With DFT-HSE06, we obtain for the (N_O–V_La) defect complex in rhombohedral AlLaO3 a total spin moment for q = +3 of 1 Bohr magnetons, a total spin moment for q = +2 of 0 Bohr magnetons, a total spin moment for q = +1 of 1 Bohr magnetons, a total spin moment for q = -3 of 1 Bohr magnetons and a total spin moment for q = -4 of 0 Bohr magnetons. With r2SCAN+rVV10, we obtain for LiOH·H2O (space group C2/m) a mean onsite force constant of the lithium atoms of 90 N/m, a mean onsite force constant of the oxygen atoms of 421 N/m and a mean onsite force constant of the hydrogen atoms of 238 N/m. Calculations on YZrFe4Si4 (space group P4/mmm) with DFT-r2SCAN yield a TMF of 1770 K, a Curie-Weiss temperature θCW of 1770 K and a width of the magnon spectrum of 862 meV. Calculations on CInZr2 MAX phase (space group P6_3/mmc) with HSEsol yield a ΔHf of -0.88 eV/atom. Calculations on As2Th (space group Pnma) with DFT-r2SCAN yield an interband imaginary permittivity ε″ at 3 eV of 17 and an interband imaginary permittivity ε″ at 5 eV of 10. Calculations on CaO5Ti2 (space group Pmmn) with r2SCAN shifted to the HSE06 gap yield a refractive index extrapolated to infinite wavelength of 1.97, an ε∞ of 3.89, a n(589 nm) of 2.01, an optical anisotropy Δn in the long-wavelength limit of 0.125, a birefringence at 589 nm of 0.130 and an Abbe value of 33. With ensemble Monte Carlo (on r2SCAN's valleys corrected by HSE06), we obtain for As2OSr4 (space group I4/mmm) a relative decrease in electron velocity between the peak-velocity field and twice that field of 32 %, a maximum electron drift velocity of 1.24 10⁷ cm/s, an electric field to reach 90% of the maximum electron drift velocity of 99 kV/cm, a Monte Carlo electron mobility along the field of 120 cm²/Vs, an electric field at peak electron drift velocity of 130 kV/cm and an average energy per electron in an electric field of 20 kV/cm of 0.044 eV. Calculations on BiAlO3 (space group R-3) with HSE06+D3(BJ) yield an average volume per atom of 13.6 Å³/atom. Calculations on Ba2S6TaZr (space group P2_1/c) with DFT-r2SCAN yield a mean atoms-in-molecules (AIM) basin volume for Ba of 26.2 Å3, a mean atoms-in-molecules (AIM) basin volume for Zr of 12.6 Å3, a mean atoms-in-molecules (AIM) basin volume for Ta of 12.2 Å3 and a mean atoms-in-molecules (AIM) basin volume for S of 27.1 Å3. Calculations on the (10-10) surface of SrCaVF6 (space group P-31c) (ending in Ca (out of CaVF2) over 2 F, VF2 (out of CaVF2) and 2 F, from the bulk band edges) with r2SCAN+U yield a surface electron affinity (EA) of 0.19 eV. Calculations on Zn3MnS4 (space group P3m1) with DFT-r2SCAN yield an elastic stiffness C11 of 113 GPa, an elastic stiffness C12 of 53.8 GPa, an elastic stiffness C13 of 46.4 GPa, an elastic stiffness C33 of 139 GPa, an elastic stiffness C44 of 24.2 GPa and an elastic stiffness C14 of -0.3 GPa. Calculations on the (100) surface of Cs2ZnSnTe4 (space group I-42m) (18.0 Å film) with DFT-HSE06 yield a surface electron affinity (EA) of 3.76 eV. Calculations on Al2GeLaZn (space group I4mm) with DFT-r2SCAN yield an average volume per atom of 19.9 Å³/atom. Calculations on O7STeTh (space group P2_1/c) with DFT-r2SCAN yield a splitting of the top two valence bands of 0.00 eV. Calculations on AgCsRbSb (space group P2_1/m) with DFT-PBEsol (remark: doubtful) yield an orientationally averaged electronic relative permittivity εr,∞ of 7.125 and a zero-frequency electronic refractive index (directional average) of 2.669. Calculations on MgFe3C (space group R-3m) with DFT-r2SCAN yield a ΔHf of 0.13 eV/atom.